First-principles data

Ca2MgTe3 in P-3m1 was studied in DFT (LDA), where its cell volume (Z = 1) equals 172.9 Å³ and its volume per atom equals 28.82 Å³.